Mn2Ni9Sn [P4/mmm]
functional: r²SCAN
unit-cell volume (Z = 1): 139.9 Å³

Nb2CN [Cmc21, No. 36]
functional: LDA
unit cell volume: 173.5 Å³
number of formula units Z: 4